Calculations on Cs3RbAu2HCl (Pm) with PET-OMat-S (machine-learned potential) yield a unit cell volume of 351.4 Å³, a number of atoms in the cell of 8 and a volume per atom of 43.92 Å³.
Calculations on the Ti-Ru-Cu compound Ti4RuCu3 (Pmm2) with PET-OMat-S (machine-learned potential) yield a volume of the conventional unit cell (Z = 1) of 116.4 Å³.
Calculations on spinel ZnGa2O4 with PBEsol yield a conventional cell volume (56 atoms) of 582.7 Å³ and a volume per atom of 10.40 Å³.
Calculations on zinc-blende AlAs with PBEsol yield a unit-cell volume (Z = 4) of 183.2 Å³.
Calculations on the W-Ru-Ir compound WRu4Ir (Amm2) with PET-OMat-S (machine-learned potential) yield a unit-cell volume of 171.0 Å³ and a number of atoms in the cell of 12.
Calculations on MnGeO3 (Pmma) with r2SCAN+rVV10 (remark: not the ground state) yield a cell volume V (Z = 2) of 120.9 Å³.
With r2SCAN, we obtain for Pt2AuO6 (platinum gold oxide) (P42/mnm) a cell volume V (18 atoms) of 202.5 Å³.
With r2SCAN, we obtain for LuPdP (lutetium palladium phosphide) (P-62m) a cell volume of 153.5 Å³ and a number of atoms in the cell of 9.
Calculations on CuAu-ordered GaAlN2 with SevenNet-0+D3(BJ) (machine-learned potential) yield a unit cell volume (4 atoms) of 43.80 Å³ and a volume per atom of 10.95 Å³.
Calculations on BaCa3Zn2N2Sb2 (Pm) with PBEsol yield a volume of the unit cell (10 atoms) of 229.0 Å³.
Calculations on RhPt2Bi3 (P3m1) with r2SCAN+D4 yield a volume of the unit cell (6 atoms) of 139.6 Å³.
Calculations on In4As3N (P-43m) with SevenNet-l3i5 (machine-learned potential) yield a unit cell volume of 200.5 Å³ and a number of atoms in the cell of 8.